Calculated properties

Crystal; Space group; Functional; Effective valence band density of states (300 K) [cm^-3]; Energy offset ΔE to the next same-spin valence band [eV]; Energy separation between the spin-up and spin-down valence-band maxima [eV]
triclinic yttrium zirconium oxide YZr9O20; P1, No. 1; r²SCAN; 7.3e+20; 0.01; 0.01